DFT results

trigonal Ba$_2$CaTe$_3$ [P-3m1, No. 164] | vdW-DF-cx | conventional cell volume (Z = 1): 231.6 Å³
rhombohedral ScIn$_3$GaN$_5$ [R3m, No. 160] | hybrid DFT (HSE06) | unit cell volume (hexagonal axes): 432.6 Å³ | number of formula units Z: 3
orthorhombic ZrTiCo$_2$ [Cmcm, No. 63] | DFT (r2SCAN) | unit cell volume: 239.7 Å³ | number of formula units Z: 4
NaBiTi2O6 [C2/m] | r2SCAN+D3(BJ)-ATM | unit cell volume (Z = 2): 301.7 Å³
hexagonal FeMo$_7$S$_{16}$ [P-6m2, No. 187] | vdW-DF3-opt2 | unit cell volume (24 atoms): 423.4 Å³
trigonal Cs$_2$TiWI$_6$ [P-3m1, No. 164] | DFT (PBEsol) | volume of the unit cell: 357.5 Å³ | number of atoms in the cell: 10 | volume per atom: 35.75 Å³
monoclinic FeNiB$_2$ [P2$_1$/m, No. 11] | DFT (PBEsol) | unit cell volume (Z = 2): 61.41 Å³
orthorhombic K$_4$PdPtH$_4$ [Cmmm, No. 65] | r2SCAN+SOC | volume of the unit cell: 409.9 Å³ | number of atoms in the cell: 20 | volume per atom: 20.50 Å³